DFT results

We ran r²SCAN on the 119Sn nuclear gamma resonance (NGR) spectrum of SrAu10Sn (Pmmm) and found that its isomer shift against CaSnO3 or SnO2 (Sn) is 3.26 mm/s, its quadrupole splitting (Sn) is -0.79 mm/s, its field gradient Vzz (Sn) is 9.15 ×10²¹ V/m² and its field gradient's asymmetry (Sn) is 0.49.
We ran r²SCAN on the 119Sn Mössbauer spectrum of Ca3PdAu2Sn3 (P-62m) and found that its isomer shift against CaSnO3 or SnO2 (Sn) is 1.91 mm/s, its quadrupole splitting (Sn) is -0.82 mm/s, its field gradient Vzz (Sn) is 9.20 ×10²¹ V/m² and its field gradient's asymmetry (Sn) is 0.70.
When the 119Sn nuclear gamma resonance (NGR) spectrum of Mg6PtSn2 (Immm) is calculated with r²SCAN, the isomer shift against CaSnO3 or SnO2 (Sn) is 1.92 mm/s, the quadrupole splitting (Sn) is 0.59 mm/s, the field gradient Vzz (Sn) is -6.78 ×10²¹ V/m² and the field gradient's asymmetry (Sn) is 0.59.
We ran r²SCAN on the 119Sn nuclear gamma resonance (NGR) spectrum of half-Heusler HfPdSn and found that its isomer shift against CaSnO3 or SnO2 (Sn) is 1.49 mm/s and its quadrupole splitting (Sn) is 0.00 mm/s.
We ran r²SCAN on the 119Sn nuclear gamma resonance (NGR) spectrum of Ag3Sn (Fm-3m) and found that its isomer shift against CaSnO3 or SnO2 (Sn) is 2.17 mm/s and its quadrupole splitting (Sn) is 0.00 mm/s.
When the 119Sn Mössbauer spectrum of K2BeSnS4 (I-4) is calculated with r²SCAN+rVV10, the isomer shift against CaSnO3 or SnO2 (Sn) is 1.36 mm/s, the quadrupole splitting (Sn) is -0.54 mm/s, the field gradient Vzz (Sn) is 6.51 ×10²¹ V/m² and the field gradient's asymmetry (Sn) is 0.00.
We ran r²SCAN on the 119Sn nuclear gamma resonance (NGR) spectrum of LaNiCuGaSn (P4/nmm) and found that its isomer shift against CaSnO3 or SnO2 (Sn) is 1.71 mm/s, its quadrupole splitting (Sn) is 1.19 mm/s, its field gradient Vzz (Sn) is -14.3 ×10²¹ V/m² and its field gradient's asymmetry (Sn) is 0.00.
When the 119Sn nuclear gamma resonance (NGR) spectrum of Zr4SnC2Te (P-6m2) is calculated with r²SCAN, the isomer shift against CaSnO3 or SnO2 (Sn) is 2.10 mm/s, the quadrupole splitting (Sn) is 2.64 mm/s, the field gradient Vzz (Sn) is -31.9 ×10²¹ V/m² and the field gradient's asymmetry (Sn) is 0.00.
We ran r²SCAN on the 119Sn Mössbauer spectrum of Mg8NiSn2 (Immm) and found that its isomer shift against CaSnO3 or SnO2 (Sn) is 1.98 mm/s and its quadrupole splitting (Sn) is -0.11 mm/s.
When the 119Sn nuclear gamma resonance (NGR) spectrum of RbKSnS3 (P-1) is calculated with r²SCAN+rVV10, the isomer shift against CaSnO3 or SnO2 (Sn) is 1.29 mm/s, the quadrupole splitting (Sn) is 1.34 mm/s, the field gradient Vzz (Sn) is 14.0 ×10²¹ V/m² and the field gradient's asymmetry (Sn) is 1.
We ran r²SCAN on the 119Sn Mössbauer spectrum of CuMg3Sn2S8 (Imm2) and found that its isomer shift against CaSnO3 or SnO2 (Sn) is 1.15 mm/s, its quadrupole splitting (Sn) is 0.64 mm/s, its field gradient Vzz (Sn) is -7.72 ×10²¹ V/m² and its field gradient's asymmetry (Sn) is 0.19.
When the 119Sn nuclear gamma resonance (NGR) spectrum of In11Sn (P6/mmm) is calculated with r²SCAN, the isomer shift against CaSnO3 or SnO2 (Sn) is 2.96 mm/s.
We ran r²SCAN on the 119Sn nuclear gamma resonance (NGR) spectrum of Nb6RhSn (Pm-3) and found that its isomer shift against CaSnO3 or SnO2 (Sn) is 1.45 mm/s and its quadrupole splitting (Sn) is 0.00 mm/s.
When the 119Sn Mössbauer spectrum of Ga4SnSb2Se (I-42m) is calculated with r²SCAN+rVV10, the isomer shift against CaSnO3 or SnO2 (Sn) is 1.84 mm/s, the quadrupole splitting (Sn) is 0.08 mm/s, the field gradient Vzz (Sn) is -0.98 ×10²¹ V/m² and the field gradient's asymmetry (Sn) is 0.00.